Ti3VO8 (Immm) by r2SCAN (remark: another spin order may be lower) -> net moment per formula unit 1.00 μB
Pb1 Sn1 Te3 (Pnma, #62) by r2SCAN+rVV10 -> net moment per formula unit 0.00 μB
As1 O4 V1 (I41md, #109) by r2SCAN+U -> net moment per formula unit 0.00 μB
ilmenite NaNbO3 by r2SCAN+rVV10 -> net moment per formula unit 0.00 μB
Br5 K2 V1 (C2, #5) by r2SCAN+U+rVV10 -> net moment per formula unit 0.00 μB
Al1 La2 O6 Ru1 (P4/mmm, #123) by vdW-DF (remark: doubtful) -> net moment per formula unit 0.43 μB
C4 Co1 V4 (I4/mmm, #139) by r2SCAN -> net moment per formula unit 1.41 μB
In1 Se2 Te2 V1 (P-6m2, #187) by PBE+D3(BJ) (remark: another spin order may be lower) -> net moment per formula unit 1.20 μB
Cd1 Hg3 (P63/mmc, #194) by r2SCAN+rVV10 -> net moment per formula unit 0.00 μB
Ce1 Ru4 Sb12 (Im-3, #204) by LDA -> net moment per formula unit 0.00 μB
Pd13 Zn3 (I4/mmm, #139) by r2SCAN -> net moment per formula unit 0.00 μB
Cu1 F1 H1 O1 (Cc, #9) by r2SCAN -> net moment per formula unit 0.00 μB
Bi1 Fe1 O6 Sr1 Ti1 (Pc, #7) by r2SCAN+U -> net moment per formula unit 0.00 μB
As1 Mn1 (P63/mmc, #194) by r2SCAN -> net moment per formula unit 3.08 μB
Ca1 H3 K1 (Pnma, #62) by r2SCAN -> net moment per formula unit 0.00 μB
Ag1 Co3 Ru1 (R3m, #160) by MS1 (remark: another spin order may be lower) -> net moment per formula unit 5.53 μB
Ge1 P2 S6 Zn1 (R3, #146) by r2SCAN -> net moment per formula unit 0.00 μB
La2CdSe4 (I-42d) by r2SCAN -> net moment per formula unit 0.00 μB
LuRh2 Laves phase by r2SCAN+D4 -> net moment per formula unit 0.00 μB
B2 O3 (P63/mcm, #193) by r2SCAN -> net moment per formula unit 0.00 μB
Co3 Mn4 Ni1 (I4/mmm, #139) by r2SCAN -> net moment per formula unit 17.12 μB
Ba1 Ni1 S2 (P4/nmm, #129) by r2SCAN -> net moment per formula unit 0.00 μB
Cd1 Cr1 O2 (Cmmm, #65) by PBE -> net moment per formula unit 0.27 μB
Hf1 O15 Pb5 Si4 (P1, #1) by r2SCAN -> net moment per formula unit 0.00 μB
Co1 Mn1 Pd1 Pt1 (P4mm, #99) by WC (remark: not the ground state) -> net moment per formula unit 6.4 μB
H2 K1 Pd1 (P4/mmm, #123) by r2SCAN+rVV10 -> net moment per formula unit 0.00 μB
C1 Fe7 In1 N1 (P42/mmc, #131) by r2SCAN (remark: another spin order may be lower) -> net moment per formula unit 16.83 μB
Gd7 Lu1 O24 Si6 (R3, #146) by HSE06 (remark: the magnetic order is undecided) -> net moment per formula unit 7.00 μB
NiFe7N2 (P4/mmm) by HSE06 (remark: another spin order may be lower) -> net moment per formula unit 20.74 μB
B1 Gd3 O3 S3 (P-1, #2) by r2SCAN (remark: the magnetic order is undecided) -> net moment per formula unit 0.00 μB
Mn3Pt5 (P4/mmm) by PBEsol (remark: not the ground state) -> net moment per formula unit 11.96 μB
Hf1 O2 (C2/m, #12) by r2SCAN -> net moment per formula unit 0.00 μB